Simulation summary

KAgCO3 (Ibca) by r2SCAN → energy above the ground-state hull 0.0 meV atom⁻¹, energy of cohesion 4.73 eV atom⁻¹, ρ 4.00 g/cc [lab value: KAgCO3 (phase not stated): density = 3.769 g/cm³]
AlSb (110)/TiO<sub>2</sub> (110) (P4<sub>2</sub>/mnm) junction by r²SCAN+rVV10 with HSE06 band edges → VBO (AlSb relative to TiO<sub>2</sub>) 2.53 eV, CBO (AlSb relative to TiO<sub>2</sub>) 0.709 eV
Na<sub>2</sub>NiMn<sub>2</sub>O<sub>6</sub> (C2/m, #12) by r²SCAN+U → hole effective mass along b 4.6 m₀, effective hole mass parallel to a 6.2 m₀
CoCuGa<sub>2</sub> (I-4m2, #119) by PBEsol → lowest zone-center optical phonon frequency (negative if imaginary) 117.5 cm-1
LaPd<sub>2</sub>Al<sub>2</sub> (I4/mmm, #139) by r2SCAN → bare plasma frequency ω<sub>pl</sub> 5.42 eV, root mean square (RMS) electron velocity on the Fermi surface 5.81 ×10⁵ m/s, interconnect figure of merit ρλ 10.2 ×10⁻¹⁶ Ω m², ω<sub>p</sub>,min 5.16 eV, highest plasma frequency ω<sub>p</sub> in any direction 5.54 eV, ρ × λ (best axis) 9.44 ×10⁻¹⁶ Ω m²
Mg2SnTe4 (I-42m) by optPBE-vdW → K<sub>0</sub> 21 GPa
Ru<sub>3</sub>Rh<sub>2</sub>Al<sub>5</sub> (P2/m, #10) by PBEsol → average volume per atom 13 A^3/atom
Hf<sub>4</sub>CP<sub>2</sub>N (P-3m1, #164) by r2SCAN → bare plasma frequency ω<sub>pl</sub> 3.94 eV, root mean square (RMS) electron velocity on the Fermi surface 5.20 ×10⁵ m/s, interconnect figure of merit ρλ 17.1 ×10⁻¹⁶ Ω m², ω<sub>p</sub>,min 2.61 eV, highest plasma frequency ω<sub>p</sub> in any direction 4.47 eV, ρ × λ (best axis) 13.7 ×10⁻¹⁶ Ω m²